Calculated properties

r2SCAN+U+rVV10 predicts that Fe$_2$CaRbBr$_8$ (P-1) has an energy above the convex hull of 55 meV/atom and a crystal density of 3.73 g/cm³. r2SCAN+rVV10 gives RbRuHCl6 (P-1) an energy above the convex hull of 41 meV/atom, an atomization energy per atom of 3.08 eV per atom and a crystal density of 3.18 g/cm³. DFT (r2SCAN) gives RbH$_2$Cl$_3$ (C2/c) an energy above the convex hull of 2 meV/atom, an atomization energy per atom of 2.72 eV per atom and a crystal density of 2.23 g/cm³. DFT (r2SCAN) gives Rb3NpO4(OH)2·3H2O (C2/c) an energy above the convex hull of 0.0 meV/atom, an atomization energy per atom of 4.08 eV per atom, a crystal density of 4.08 g/cm³ and a formation energy with SOC of -1.674 eV per atom.